Calculations on CdZn₅Te₆ (P-4m2, tetragonal) with HSE06 yield a theoretical band-gap energy of 2.07 eV.
Calculations on electrons in CdSnAsP (Cc) with r2SCAN + SOC (remark: The undoped crystal's own electrons and holes change the coefficient by 10 μV/K or more up to 10¹⁸ per cm³ at 900 K, and the second set's often at heavier doping and lower temperature too. Those values hang on the gap, and on giving electrons and holes the same relaxation time. r2SCAN usually makes a gap too narrow. HSE06 gives these bands a gap of 0.74 eV) yield a Seebeck coefficient S at T = 600 K and doping concentration 1e+18 cm⁻³ of -206 μV/K and a Seebeck coefficient S at T = 600 K and doping concentration 1e+19 cm⁻³ of -82 μV/K.
With r2SCAN+rVV10, we obtain for C₇H₅BrN₂ (P2₁/c, monoclinic) a C 2p orbital occupancy per atom of 2.7, a barycentre of the filled part of the C 2p band referenced to the valence band edge E_v of -4.99 eV, a H 1s orbital occupancy per atom of 0.7, a barycentre of the filled part of the H 1s band referenced to the valence band edge E_v of -6.61 eV, a N 2p orbital occupancy per atom of 3.6 and a barycentre of the filled part of the N 2p band referenced to the valence band edge E_v of -4.97 eV.
With HSE06, we obtain for CsNaSiH₆ (P312, trigonal) a theoretical smallest direct band-gap energy E_g,dir of 3.11 eV and a theoretical electronic band gap E_g with SOC included of 2.96 eV.